Computed values

r2SCAN meta-GGA predicts that the (130) surface of HfTiN in Cmmm has a surface energy γ of 2.32 J/m^2.

r2SCAN+rVV10 predicts that RbCa2Cl5 in Immm has a Rb 4p orbital occupancy per atom of 6.0, a centre of gravity of the occupied Rb 4p states with respect to the top of the valence band of -9.09 eV, a Cl 3p orbital occupancy per atom of 5.8 and a centre of gravity of the occupied Cl 3p states with respect to the top of the valence band of -1.60 eV.

r2SCAN+rVV10 gives Sr3Al2As4 in Pnnm an E above hull of 23 meV atom⁻¹, an E_coh per atom of 3.99 eV per atom and a density ρ of 4.23 g/cm3. In experiments on Sr3Al2As4 (monoclinic, C2/c), the density is 4.259 g/cm³ (200 K, from X-ray cell).

evGW0@r2SCAN predicts that MgO6V2 in No. 12 (ε = -3.6% along [100], all other strain components zero) (remark: doubtful: a label or description may not fit the structure that was computed) has a computed E_gap of 5.49 eV.

r2SCAN+rVV10 gives Pm-3m TmIn3(100) on I4/mcm Cr5B3(112) an ideal work of separation of 3.20 J/m^2, a shortest interatomic distance across the interface of 2.40 Å and a Φ(film) − Φ(substrate) of -1.37 eV.

HSE06 hybrid DFT predicts that LiNbI6 in C2/m has a computed minimum direct band gap of 1.07 eV, a computed energy gap including spin-orbit interaction of 0.69 eV and a computed Eg^dir (with SOC) of 0.76 eV.

r2SCAN+rVV10 gives cubic InAs(111)A on top of cubic AlSb(111)B, lattice match 3 (remark: not checked against measurements) an Ev(film) - Ev(substrate) of -0.21 eV and an Ec(film) - Ec(substrate) of -1.43 eV. Measurements on the interface of AlSb with InAs find a conduction band offset of 1.35 eV (AlSb's edge is the higher, 300 K). Measurements on the interface of InAs with AlSb find a valence band offset of 0.11 eV (AlSb's edge is the higher, 300 K).

r2SCAN meta-GGA predicts that IrLaPdSn2 in No. 11 has a ⟨V_Bader⟩(La) of 22.8 Å3, a ⟨V_Bader⟩(Ir) of 26.5 Å3, a ⟨V_Bader⟩(Pd) of 21.8 Å3 and a ⟨V_Bader⟩(Sn) of 20.5 Å3.

r2SCAN+SOC predicts that Na substituting for Rh in NbRh in P4/mmm (1 in 16) (remark: doubtful: it includes the strain energy of another functional's geometry) has an energy of substitution of 3.35 eV.

r2SCAN meta-GGA gives CuGeIrS4 in No. 74 an E above hull of 0.0 meV atom⁻¹, an E_coh per atom of 4.34 eV per atom, a density ρ of 6.23 g/cm3 and a formation energy per atom including spin-orbit coupling of -0.526 eV per atom.

r2SCAN+SOC predicts that Co2NbSi2 in No. 139 has an electronic DOS in a window of about ±0.2 eV centered on the Fermi energy of 0.441 states/eV per atom.

DFT (PBEsol) predicts that Au5Bi3In5Sn2 in No. 160 has an electronic DOS in a window of about ±0.4 eV centered on the Fermi energy of 0.420 states/eV per atom, a GH of 9.68 GPa, a Young's modulus E in the Hill approximation of 27.80 GPa, an elastic stiffness constant C11 of 85.59 GPa, an elastic stiffness constant C12 of 60.97 GPa and an elastic stiffness constant C13 of 68.61 GPa.

r2SCAN shifted to the HSE06 gap + SOC gives NH4CsI2 in I41/amd an ordinary-ray index of refraction at a wavelength of 589 nm of 1.76 and a RI at 589 nm (along c) of 1.74.

r2SCAN with HSE06 band edges predicts that the point defect C_{N} in N2SrTi in No. 129 (Wyckoff 2a (0.75, 0.25, 0), at the chemical potential limit that most favors the defect) has a formation energy at the VBM for charge state -1 of 2.52 eV.

r2SCAN meta-GGA predicts that K2(H6TeO6)(SeO4) in C2/c has an E above hull of 0.0 meV atom⁻¹, an E_coh per atom of 3.67 eV per atom, a density ρ of 3.04 g/cm3 and a formation energy per atom including spin-orbit coupling of -1.222 eV per atom.

r2SCAN meta-GGA gives VFe3Si2 in P-3m1 a mean atoms-in-molecules (AIM) charge on V of 1.05 e, a mean atoms-in-molecules (AIM) charge on Fe of -0.44 e and a mean atoms-in-molecules (AIM) charge on Si of 0.13 e.

r2SCAN+rVV10 gives C15H13Cl4N3Zn in No. 44 a DOS effective mass md* of the conduction band of 1.4 m₀, an effective conduction band density of states (300 K) of 4.1e+19 per cm³, a CB1–CB2 separation of 0.27 eV, a hole effective mass mp* of 1.5 m₀, a mh* (DOS) of 6.5 m₀ and a Nv at 300 K of 4.2e+20 per cm³.

r2SCAN+U+rVV10 predicts that Rb2VBr2Cl4 in I4/mmm has an E above hull of 14 meV atom⁻¹ and a density ρ of 3.47 g/cm3.

r2SCAN+rVV10 predicts that monolayer phosphorene/AuIn2(111) has an ideal work of separation (unrelaxed) of 0.589 J/m^2, a vertical separation dz at the interface of 2.73 Å, a WF of the contact of 4.23 eV and a vacuum level shift on adding the 2D layer of 0.187 eV.

r2SCAN meta-GGA predicts that Pd2SbTe2 in No. 12 has a modulus of the antimony nuclear quadrupole coupling e²Qq/h of 284 MHz, a highest NQR transition frequency for Sb of 78.3 MHz, a zz component of the Te electric-field-gradient tensor in its principal axis system of -18.7 ×10²¹ V/m² and an EFG asymmetry parameter η at the Te site of 0.64.

r2SCAN meta-GGA gives CGaNSi in No. 160 a compression modulus of 212 GPa.

r2SCAN meta-GGA gives Sc2ZnSe in Cmcm a zz component of the Zn electric-field-gradient tensor in its principal axis system of -3.57 ×10²¹ V/m², an EFG asymmetry parameter η at the Zn site of 0.54, a modulus of the zinc nuclear quadrupole coupling e²Qq/h of 10.5 MHz, a highest NQR transition frequency for Zn of 3.01 MHz, a zz component of the Se electric-field-gradient tensor in its principal axis system of -2.95 ×10²¹ V/m² and an EFG asymmetry parameter η at the Se site of 0.70.

SCAN predicts that wolframite-type ScTaO4 in P2/c (+2.4% uniaxial strain along [010], other dimensions held) (remark: doubtful) has an average electron effective mass of 1.65 m₀.

r2SCAN meta-GGA predicts that La2Si3 in No. 63 has a nearest-neighbour spacing d(Si–Si) of 2.35 Å and a minimum lanthanum–silicon bond distance d_min of 3.12 Å.